Simulation summary

Formula  Symmetry  Case  Method  Remark  Result
Zn$_{5}$Se$_{4}$S  I$\bar{4}$  -  r²SCAN  -  mean atomic volume 22.1 A^3/atom
Os4FeGa5  P4/mmm  -  PBEsol+DMFT  -  largest paramagnetic-state d-shell local moment at long times 1.328 Bohr magnetons; largest instantaneous d-shell magnetic moment 2.083 Bohr magnetons; quasiparticle mass enhancement factor m*/m$_{b}$ 1.691
Zr2RuPtSb2  I-42d  -  r²SCAN  -  distance to the convex hull 0.0 meV/atom; E$_{coh}$ per atom 5.77 eV atom⁻¹; mass per unit volume 9.41 g/cm³; E$_{form}$ (SOC) -1.018 eV atom⁻¹
lithium orthothioborate (Li$_{3}$BS$_{3}$)  Pnma  point defect P$_\text{S}$, Wyckoff position 4c at (0.3, 0.25, 0.16)  r²SCAN with HSE06 band edges  -  emission FWHM at 300 K for hole capture in charge state -1 0.52 eV
amorphous Se$_{40}$Ge$_{34}$Sb$_{19}$As$_{7}$  -  -  a learned potential  -  ρ$_{mass}$ 4.969 g/cm³; total atomic number density 35.345 atoms/nm³; mean coordination number 3.064
SrAgScSe$_{3}$  P2$_{1}$/m  -  r²SCAN with spin–orbit coupling  The undoped crystal's own electrons and holes change the coefficient by 10 μV/K or more up to 10¹⁸ per cm³ at 900 K, and the second set's often at heavier doping and lower temperature too. Those values hang on the gap, and on giving electrons and holes the same relaxation time. r2SCAN usually makes a gap too narrow. HSE06 gives these bands a gap of 1.40 eV  600 K conductivity-to-relaxation-time ratio (undoped) 0.00089 ×10¹⁸ per Ω m s; 900 K conductivity-to-relaxation-time ratio (undoped) 0.027 ×10¹⁸ per Ω m s
Sb$_{2}$Te  Cmcm  -  r²SCAN+rVV10  -  density of electronic states at ε$_{F}$ 0.48 per eV per atom
Cr$_{5}$Al  Cmmm  -  r²SCAN  -  orbital-resolved DOS at E$_{F}$ for Cr 3d (eV⁻¹ per Cr atom) 0.015; orbital-resolved DOS at E$_{F}$ for Al 3p (eV⁻¹ per Al atom) 0.003
MnCrNbTe$_{4}$  Cm  -  r²SCAN  -  density of states at the Fermi level with spin-orbit coupling 0.24 per eV per atom
Bi$_{2}$InO$_{6}$  P321  -  r²SCAN  -  ħω_p 2.34 eV; v$_{F}$,rms 3.88 ×10⁵ m/s; product of electrical resistivity ρ and carrier mean free path λ 37.2 ×10⁻¹⁶ Ω m²; minimum plasma energy ħω_p 1.98 eV; Drude plasma energy (maximum over directions) 2.93 eV; ρλ product along the best axis 22.9 ×10⁻¹⁶ Ω m²
LaYMg$_{2}$Ni$_{8}$  R3m  -  r²SCAN  -  mean La Bader volume 19.7 Å³; mean Y Bader volume 14.3 Å³; mean Mg Bader volume 6.1 Å³; mean Ni Bader volume 15.8 Å³
LaFeNi2  P63/mmc  -  r²SCAN  -  absorptive part ε$_{2}$ of the interband dielectric function averaged from 800 to 2500 nm 38
BaMoO$_{4}$(101) with a Bi$_{2}$O$_{2}$Te(112) overlayer  -  -  r²SCAN+rVV10  -  work of separation per unit area 0.62 J m-2; shortest nearest-neighbor distance across the interface 2.44 angstrom
C$_{6}$H$_{2}$F$_{4}$O$_{2}$  P2$_{1}$/c  under biaxial strain of +3% in the (010) plane, other dimensions fixed  rVV10  -  theoretical direct band gap 2.665 eV
Ca$_{3}$Ni$_{2}$Zn$_{7}$  R$\bar{3}$m  -  r²SCAN  -  C$_{abs}$/V of a small sphere in water (400–700 nm) 20 μm²/μm³; C$_{abs}$/V of a small sphere in water (700–1350 nm) 4.3 μm²/μm³
Zr$_{3}$TiBi$_{2}$(101) slab  Immm  outermost layer half a plane of Bi, subsurface Zr  r²SCAN  -  E$_{vac}$ − E$_{F}$ 3.93 eV